Calculated properties

We ran r²SCAN+rVV10 on BaMgS2 (P4/nmm) and found that its mean Bader effective charge QB of Ba is 1.51 e, its mean Bader effective charge QB of Mg is 1.68 e and its mean Bader effective charge QB of S is -1.59 e.

When Ag2TiTe3 (P2_1/m) is calculated with r²SCAN+rVV10, the mean Bader effective charge QB of Ag is 0.04 e, the mean Bader effective charge QB of Ti is 1.48 e and the mean Bader effective charge QB of Te is -0.52 e.

We ran DFT-r2SCAN on La2AlSi2 (P4/mbm) and found that its mean Bader effective charge QB of La is 1.26 e, its mean Bader effective charge QB of Al is 0.26 e and its mean Bader effective charge QB of Si is -1.39 e.

When Rb2LiAlSb2 (Ibam) is calculated with r²SCAN+rVV10, the mean Bader effective charge QB of Rb is 0.72 e, the mean Bader effective charge QB of Li is 0.87 e, the mean Bader effective charge QB of Al is 1.63 e and the mean Bader effective charge QB of Sb is -1.98 e.